Simulation summary

Formula  Symmetry  System  Functional  Remark  Result
Ca2Au3As4  P4mm, tetragonal  -  PBEsol  -  density of states within about 0.2 eV of the Fermi level 0.434 states/eV per atom
Ti2VSi6  C222, orthorhombic  -  OFR2  -  density of states within about 0.2 eV of the Fermi level 0.340 states/eV per atom
HfTiNbIn  P4mm, tetragonal  -  WC  -  density of states within about 0.2 eV of the Fermi level 0.984 states/eV per atom; mean Fermi velocity 3.272 10⁵ m/s
Ni2MnGa  I4/mmm, tetragonal  P = 15 GPa  PBEsol  doubtful: the average over energy may be far from the value at the Fermi level itself, and can even change the other way  density of states within about 0.2 eV of the Fermi level 0.494 states/eV per atom; spin polarisation near the Fermi level -5.86 %
Ta4TiN5  P-6m2, hexagonal  -  r2SCAN+SOC  -  density of states within about 0.2 eV of the Fermi level 0.290 states/eV per atom
Y3TiO  Pm-3m, cubic  with the lattice vectors of Y3ZrO  PBEsol  -  density of states within about 0.2 eV of the Fermi level 1.420 states/eV per atom; Drude plasma energy (mean over directions) 2.906 eV; resistivity times mean free path, ρλ (mean over directions) 14.30 10⁻¹⁶ Ω m²
In3BN3Sb  P3m1, trigonal  -  SCAN+rVV10  -  density of states within about 0.2 eV of the Fermi level 0.150 states/eV per atom
BaRh3Sn2  P6/mmm, hexagonal  -  SOGGA  doubtful: the k-mesh, or the interpolation on it, may be too coarse  density of states within about 0.2 eV of the Fermi level 0.332 states/eV per atom